Calculated properties

formula; space group; system; functional; remark; result
Hg2Mg4SeTe5; P3m1; -1.6% uniaxial deformation along [11-20]; PET-OMat-S (machine-learned potential); -; cell volume per atom 34.0 Å³/atom
BaSn2S5; Pccn; electrons; r²SCAN+SOC; -; peak thermoelectric power factor per relaxation time at room temperature for a thermopower magnitude of 100 μV/K or more 2.5 ×10¹⁰ W/(m K² s)
TiZn2Si; P4/mmm; -; MACE-MPA-0 (machine-learned potential); -; "Voigt–Reuss–Hill shear modulus 66.74 GPa; modulus of elasticity (Hill average) 170.6 GPa; C11 201.4 GPa; C12 104.5 GPa; C13 85.87 GPa; C33 199.6 GPa"
BaNd2PdO5; P4/mbm; -; r2SCAN; -; "conduction-band Fröhlich electron–phonon coupling constant 4.96; polaron binding energy for electrons 254 meV; mean polar LO phonon energy 47 meV"
Nb2IrGa3; P63/mmc; -; r2SCAN; -; "unscreened intraband plasma energy 2.92 eV; lowest of the three principal unscreened plasma energies 2.72 eV; lowest plasmon energy 19.89 eV; opaque-surface solar absorptance α_sol 44 %; fraction of daylight transmitted by a 10-nm-thick film 22 %; width of the energy range where the principal components of Re ε differ in sign 0.00 eV"
La2ZnPtO6; P21/c; Pt on La's site; HSE06; further charges may be stable; "(+1/-1) level relative to the valence band maximum 1.31 eV; (+1/-1) level's depth below the conduction band minimum 2.04 eV"
Lu5GaS9; P-1; Ga antisite on the S site (GaS), 2i site, fractional coordinates 0.35, 0.68, 0.28, growth regime where this defect forms most readily; r²SCAN with HSE06 band edges; -; "energy of formation for net charge +3 with the electron chemical potential at the VBM -0.35 eV; energy of formation for net charge +2 with the electron chemical potential at the VBM 0.60 eV; energy of formation for net charge +1 with the electron chemical potential at the VBM 1.91 eV; energy of formation for net charge -1 with the electron chemical potential at the VBM 6.66 eV; energy of formation for net charge -2 with the electron chemical potential at the VBM 9.97 eV"
SrLaCuAlO5; Pbcm; -; HSE06; -; theoretical VBM–CBM gap 2.86 eV
vacancy-ordered double perovskite Rb2PdBr6; -; -; PET-OMat-S+D3(BJ) (machine-learned potential); -; E_form -1.27 eV/atom
V4InAlC2; P-6m2; -; SCAN; doubtful: it includes the strain energy of another functional's geometry; E_form -0.52 eV/atom
LaAl2Si2(0001); P-3m1; -; r2SCAN; -; work function φ 4.31 eV
m-HfO2; -; substitutional Mg impurity at the Hf site (MgHf); HSE06; -; "(0/-2) level relative to the valence band maximum 1.32 eV; (0/-2) level's depth below the conduction band minimum 4.37 eV"